When MnNi6Zn (P4/mmm) is calculated with N12, the total spin moment is 5.21 μB per formula unit.
We ran r2SCAN meta-GGA on Ta$_6$NiPd (Pm$\bar{3}$) and found that its total spin moment is 0.00 μB per formula unit.
We ran HSE06 hybrid DFT on Fe$_5$PtNi$_2$ (I4/mmm) and found that its total spin moment is 17.58 μB per formula unit.
When CrTi$_2$ZrN$_4$ (R3m) is calculated with GGA-PBEsol (remark: another spin order may be lower), the total spin moment is 2.04 μB per formula unit.
When CuCrTiS$_4$ (Ima2) is calculated with r2SCAN meta-GGA (remark: other calculations of this phase find no net moment), the total spin moment is 3.00 μB per formula unit.
We ran r²SCAN+rVV10 on YZrSb (I4/mmm) (remark: the magnetic order is undecided) and found that its total spin moment is 0.34 μB per formula unit.
We ran r2SCAN meta-GGA on LuCrC$_2$ (P6$_3$/mmc) and found that its total spin moment is 0.00 μB per formula unit.
We ran r2SCAN meta-GGA on LaNi$_2$P$_2$ (I4/mmm) and found that its total spin moment is 0.00 μB per formula unit.
We ran r2SCAN meta-GGA on Co$_5$Pd$_3$ (Pm) (remark: another spin order may be lower) and found that its total spin moment is 10.30 μB per formula unit.
We ran GGA-PBE on Zr$_3$Pt$_3$Sb$_4$ (I$\bar{4}$3d) and found that its total spin moment is 0.00 μB per formula unit.
We ran HSE06+D3 on CuPt-ordered GaAlAs$_2$ (R3m) and found that its total spin moment is 0.00 μB per formula unit.
We ran HSE06 hybrid DFT on SbPO$_4$ (Cm) and found that its total spin moment is 0.00 μB per formula unit.
We ran r²SCAN+D3(BJ)-ATM on VAlO$_3$ (P2$_1$/m) (remark: not the ground state) and found that its total spin moment is 2.0 μB per formula unit.
When FeCoPd$_6$ (P4/mmm) is calculated with r2SCAN meta-GGA, the total spin moment is 7.72 μB per formula unit.
When PbNiO3 (R3c) is calculated with r²SCAN+U, the total spin moment is 0.00 μB per formula unit.
When Cs$_{16}$Ag$_8$LuSc$_7$Br$_{48}$ (Fm$\bar{3}$m) is calculated with HSEsol, the total spin moment is 0.00 μB per formula unit.
We ran mBEEF on CrNiGe (P6$_3$/mmc) (remark: not the ground state) and found that its total spin moment is 3.33 μB per formula unit.
We ran r²SCAN+rVV10 on Cs2Mg3Te4 (Ibam) and found that its total spin moment is 0.00 μB per formula unit.
We ran GGA-PBE on Cs$_7$GdO$_5$ (F$\bar{4}$3m) and found that its total spin moment is 7.00 μB per formula unit.
When Fe$_8$Co$_3$Pt$_2$Ni$_3$ (Amm2) is calculated with GGA-PBEsol (remark: another spin order may be lower), the total spin moment is 28.11 μB per formula unit.
We ran SCAN+rVV10 on Fe$_2$PtPdGaSi (P4mm) (remark: another spin order may be lower) and found that its total spin moment is 4.92 μB per formula unit.
When tau-Sc$_2$Ni$_{21}$B$_6$ is calculated with r2SCAN meta-GGA, the total spin moment is 1.07 μB per formula unit.
When Hf$_2$VPt (Fm$\bar{3}$m) is calculated with rMS-RPBEl (remark: another spin order may be lower), the total spin moment is 1.25 μB per formula unit.
When ThCo$_3$Cu$_2$ (Amm2) is calculated with r2SCAN meta-GGA, the total spin moment is 0.00 μB per formula unit.
When KGdSeS (P2/m) is calculated with HSE06 hybrid DFT (remark: another spin order may be lower), the total spin moment is 7.0 μB per formula unit.
When YAl$_2$N$_3$ (Cmc2$_1$) is calculated with r2SCAN meta-GGA, the total spin moment is 0.00 μB per formula unit.
When K3MgCoBiO6 (C2) is calculated with HSE06 hybrid DFT (remark: another spin order may be lower), the total spin moment is 3.0 μB per formula unit.
We ran r²SCAN+U on CdV$_2$(P$_2$O$_7$)$_2$ (P$\bar{1}$) and found that its total spin moment is 4.00 μB per formula unit.
When CsNpZrTe$_5$ (Pmma) is calculated with r²SCAN+rVV10, the total spin moment is 0.00 μB per formula unit.
We ran vdW-DF2 on NaYbP$_2$S$_6$ (P$\bar{1}$) and found that its total spin moment is 0.98 μB per formula unit.
When MgAgGa (Pnma) is calculated with r2SCAN meta-GGA, the total spin moment is 0.00 μB per formula unit.
We ran r2SCAN meta-GGA on SrPd$_2$Hg (Fm$\bar{3}$m) and found that its total spin moment is 0.00 μB per formula unit.